Simulation summary

Mg3BeGa5 (space group Pnma)
functional: r²SCAN
crystal density: 4.55 g/cm³
cohesive energy per atom: 2.64 eV/atom
density of states at the Fermi level: 0.257 per eV per atom

Rb4Au2BiSb (space group Amm2)
functional: r2SCAN+rVV10
VB1–VB2 splitting: 0.44 eV

Na2MnNp2S6 (space group C2/m)
functional: r²SCAN
energy offset ΔE to the next same-spin valence band: 0.23 eV

BaSrCdBiAs (space group Cmc2_1)
functional: HSE06
theoretical band gap: 0.6 eV

amorphous AlHfOxNy (Al:Hf = 54:46, O:N = 95:5)
functional: r2SCAN+rVV10
remark: a learned potential made the glass; this method failed its lab check; its conductivities tend to be low
κAF(600 K): 1.10 W/m·K

IrGaGe (space group F-43m)
functional: r²SCAN
ΔEf: -0.3 eV/atom

Na2Li2B2O5 (space group Cmcm), T/K = 300
functional: r²SCAN
cubic anharmonicity of the forces at classical thermal amplitudes as a percentage of the harmonic term: 15

IrGa (space group C2/m)
functional: r²SCAN
interband ε2 at 0.5 eV: 32
interband ε2 at 0.75 eV: 29
interband ε2 at 1 eV: 21
interband ε2 at 1.25 eV: 20
interband ε2 at 1.5 eV: 24
interband ε2 at 2 eV: 22